{"compound": "CuSe2(010) [Pnnm]/K3Sb(10-11) [P6_3/mmc]", "method": "r2SCAN+rVV10", "remark": "this method failed a lab check: work of separation", "W_sep [J m-2]": 0.860}
{"compound": "TaNi2(001) [I4/mmm]/ZrSiS(001) [P4/nmm]", "method": "r2SCAN+rVV10", "W_sep [J m-2]": 2.00, "shortest nearest-neighbor distance across the interface [Å]": 2.08, "junction contact potential [eV]": 0.44}
{"compound": "P63/mmc K3Bi(0001) on Pnma Sr2Ge(100)", "method": "r2SCAN+rVV10", "W_sep [J m-2]": 0.677, "shortest nearest-neighbor distance across the interface [Å]": 3.36, "potential step due to the interface dipole [eV]": -0.744}
{"compound": "Ag(111) on YF3(111) (β-YF3 structure)", "method": "r2SCAN+rVV10", "remark": "this method failed a lab check: a work of adhesion's change between two substrates", "W_sep [J m-2]": 0.46, "min(W_sep, 2γ_metal) [J m-2]": 0.46, "contact angle [°]": 129}